Crystal, Symmetry, System, Functional, Result
Zr3Te4, P63/m, -, HSE06, computed band gap with SOC 0.00 eV
V7W2Mo2, C2/m, -, r²SCAN, computed band gap with SOC 0.00 eV
Al9Pt2Mg, I4_1/amd, -, r²SCAN, computed band gap with SOC 0.00 eV
PdTeI, P4_2/mmc, -, HSE06, computed band gap with SOC 0.00 eV
Zr4C2SbAs, P-6m2, -, r²SCAN, computed band gap with SOC 0.00 eV
ReScGe2, Pbam, -, r²SCAN, computed band gap with SOC 0.00 eV
Cu2CdGeTe3Se, I-42m, statistically disordered mixed crystal, HSE06, computed band gap with SOC 0.55 eV; computed band-gap bowing 0.25 eV; optical bowing coefficient including spin–orbit interaction 0.45 eV